CaS8Y6 (Fm-3m) by r2SCAN meta-GGA -> ⟨q_Bader⟩(Ca) 1.45 e, ⟨q_Bader⟩(Y) 1.84 e, ⟨q_Bader⟩(S) -1.56 e